Simulation summary

Sc6AlTe2 [No. 189] by r2SCAN -> ħω_p 1.84 eV, RMS Fermi velocity 2.01 ×10⁵ m/s, product of resistivity and mean free path 32.4 ×10⁻¹⁶ Ω m², ω_p,min 1.35 eV, maximum Drude plasma frequency 2.56 eV, best-axis ρλ 16.4 ×10⁻¹⁶ Ω m²
K2SrInAs2 [No. 26] by r2SCAN+rVV10 -> ħω_p 1.68 eV, RMS Fermi velocity 4.03 ×10⁵ m/s, product of resistivity and mean free path 73.0 ×10⁻¹⁶ Ω m², ω_p,min 0.51 eV, maximum Drude plasma frequency 2.62 eV, best-axis ρλ 31.1 ×10⁻¹⁶ Ω m²
CaNi2Sn2 [No. 139] by r2SCAN -> ħω_p 5.17 eV, RMS Fermi velocity 5.85 ×10⁵ m/s, product of resistivity and mean free path 11.1 ×10⁻¹⁶ Ω m², ω_p,min 5.09 eV, maximum Drude plasma frequency 5.20 eV, best-axis ρλ 10.4 ×10⁻¹⁶ Ω m²
Zr2Rh3Ir3 [No. 47] by r2SCAN -> ħω_p 5.91 eV, RMS Fermi velocity 5.49 ×10⁵ m/s, product of resistivity and mean free path 8.29 ×10⁻¹⁶ Ω m², ω_p,min 5.20 eV, maximum Drude plasma frequency 6.39 eV, best-axis ρλ 7.25 ×10⁻¹⁶ Ω m²
TiVAl6 [No. 123] by r2SCAN -> ħω_p 4.49 eV, RMS Fermi velocity 5.27 ×10⁵ m/s, product of resistivity and mean free path 15.0 ×10⁻¹⁶ Ω m², ω_p,min 4.37 eV, maximum Drude plasma frequency 4.71 eV, best-axis ρλ 14.0 ×10⁻¹⁶ Ω m²
La3GaSn6 [No. 65] by r2SCAN -> ħω_p 3.80 eV, RMS Fermi velocity 5.17 ×10⁵ m/s, product of resistivity and mean free path 19.8 ×10⁻¹⁶ Ω m², ω_p,min 2.72 eV, maximum Drude plasma frequency 4.42 eV, best-axis ρλ 15.0 ×10⁻¹⁶ Ω m²
Sr2Ag5In5 [No. 47] by r2SCAN -> ħω_p 5.27 eV, RMS Fermi velocity 8.44 ×10⁵ m/s, product of resistivity and mean free path 16.1 ×10⁻¹⁶ Ω m², ω_p,min 4.66 eV, maximum Drude plasma frequency 5.70 eV, best-axis ρλ 14.0 ×10⁻¹⁶ Ω m²
VCrCo [P4/nmm] by r2SCAN -> ħω_p 2.93 eV, RMS Fermi velocity 2.37 ×10⁵ m/s, product of resistivity and mean free path 15.4 ×10⁻¹⁶ Ω m², ω_p,min 1.71 eV, maximum Drude plasma frequency 3.38 eV, best-axis ρλ 11.1 ×10⁻¹⁶ Ω m²
Mg3Ga4Al4 [No. 71] by r2SCAN -> ħω_p 5.67 eV, RMS Fermi velocity 8.59 ×10⁵ m/s, product of resistivity and mean free path 13.9 ×10⁻¹⁶ Ω m², ω_p,min 4.95 eV, maximum Drude plasma frequency 6.45 eV, best-axis ρλ 11.1 ×10⁻¹⁶ Ω m²
Ti3Pt5 [No. 72] by r2SCAN -> ħω_p 2.58 eV, RMS Fermi velocity 2.55 ×10⁵ m/s, product of resistivity and mean free path 20.9 ×10⁻¹⁶ Ω m², ω_p,min 2.27 eV, maximum Drude plasma frequency 2.91 eV, best-axis ρλ 16.5 ×10⁻¹⁶ Ω m²
RuIrGaGe [No. 216] by r2SCAN -> ħω_p 4.14 eV, RMS Fermi velocity 8.76 ×10⁵ m/s, product of resistivity and mean free path 27.5 ×10⁻¹⁶ Ω m²
Sr2CaBiO6 [No. 12] by r2SCAN -> ħω_p 0.83 eV, RMS Fermi velocity 0.87 ×10⁵ m/s, product of resistivity and mean free path 69.0 ×10⁻¹⁶ Ω m², ω_p,min 0.78 eV, maximum Drude plasma frequency 0.90 eV, best-axis ρλ 56.2 ×10⁻¹⁶ Ω m²
Au2CuAl [No. 123] by r2SCAN -> ħω_p 8.13 eV, RMS Fermi velocity 12.3 ×10⁵ m/s, product of resistivity and mean free path 9.30 ×10⁻¹⁶ Ω m², ω_p,min 7.60 eV, maximum Drude plasma frequency 8.39 eV, best-axis ρλ 8.80 ×10⁻¹⁶ Ω m²
ZrTi2NiPd3As4 [No. 6] by r2SCAN -> ħω_p 1.03 eV, RMS Fermi velocity 2.25 ×10⁵ m/s, product of resistivity and mean free path 108 ×10⁻¹⁶ Ω m², ω_p,min 0.86 eV, maximum Drude plasma frequency 1.12 eV, best-axis ρλ 89.2 ×10⁻¹⁶ Ω m²
TiFeCo2 [No. 123] by r2SCAN -> ħω_p 4.47 eV, RMS Fermi velocity 4.03 ×10⁵ m/s, product of resistivity and mean free path 10.8 ×10⁻¹⁶ Ω m², ω_p,min 3.93 eV, maximum Drude plasma frequency 4.72 eV, best-axis ρλ 10.0 ×10⁻¹⁶ Ω m²
KCuPuSeS2 [No. 11] by r2SCAN+rVV10 -> ħω_p 0.87 eV, RMS Fermi velocity 1.17 ×10⁵ m/s, product of resistivity and mean free path 107 ×10⁻¹⁶ Ω m², ω_p,min 0.08 eV, maximum Drude plasma frequency 1.41 eV, best-axis ρλ 52.7 ×10⁻¹⁶ Ω m²